DFT results

crystal & space group & system & functional & remark & result \\
\hline
Ir2CuAl4 & R-3m & +1.5% shear strain between [1-100] and [11-20] & GGA-PBEsol & - & lowest zone-centre optic mode frequency (negative when imaginary) 68.65 cm⁻¹ \\
Sn4S5 & I4/m & +1.2% biaxial strain in the (110) plane & GGA-PBEsol & - & lowest zone-centre optic mode frequency (negative when imaginary) 58.25 cm⁻¹ \\
Sr$_2$ZnO$_3$ & Pnma & +2% (100) biaxial strain & r²SCAN & - & lowest zone-centre optic mode frequency (negative when imaginary) 60.22 cm⁻¹; mean electronic dielectric constant ε$_∞$ 3.768; orientationally averaged refractive index in the long-wavelength limit 1.941 \\
Rh$_2$PtAl$_3$ & P4/mmm & - & PET-OMAD-S (machine-learned potential) & - & lowest zone-centre optic mode frequency (negative when imaginary) 92.43 cm⁻¹ \\
3R-molybdenum disulfide & R3m & - & GFN1-xTB (tight binding) & doubtful: it relaxed to a cell whose proportions differ from the given one's by over 8% & lowest zone-centre optic mode frequency (negative when imaginary) 239.8 cm⁻¹ \\
LiRbNa$_2$S$_2$ & P4mm & - & GGA-PBEsol & - & lowest zone-centre optic mode frequency (negative when imaginary) -103.2 cm⁻¹; mean electronic dielectric constant ε$_∞$ 3.902; orientationally averaged refractive index in the long-wavelength limit 1.975; n$_e$ − n$_o$ -0.061 \\
Sr$_2$CaInC & P4/mmm & - & HSE12s & - & lowest zone-centre optic mode frequency (negative when imaginary) 51.98 cm⁻¹ \\
Pt$_2$Al & Cmc2$_1$ & - & EAM (force field) & doubtful: it relaxed to a cell whose proportions differ from the given one's by over 8% & lowest zone-centre optic mode frequency (negative when imaginary) 47.08 cm⁻¹ \\
WPt5 & R32 & - & GGA-PBEsol & - & lowest zone-centre optic mode frequency (negative when imaginary) 76.67 cm⁻¹; ab-plane electron-phonon resistivity at 300 K 38.34 μΩ cm; ρ$_{ph}$(300 K) along c 48.62 μΩ cm; electron-phonon coupling parameter 0.496; electron mean free path at 300 K 3.581 nm \\
ScRhCuAu & Pmmm & - & PET-MAD-S 1.6 (machine-learned potential) & - & lowest zone-centre optic mode frequency (negative when imaginary) 125.7 cm⁻¹ \\
Pd$_3$SnSe$_5$ & R3 & - & MACE-MPA-0 (machine-learned potential) & - & lowest zone-centre optic mode frequency (negative when imaginary) 72.07 cm⁻¹ \\
BaSrMgMoO$_6$ & F-43m & - & GGA-PBEsol & - & lowest zone-centre optic mode frequency (negative when imaginary) -66.66 cm⁻¹; mean electronic dielectric constant ε$_∞$ 4.929; orientationally averaged refractive index in the long-wavelength limit 2.220; n$_e$ − n$_o$ 0.000 \\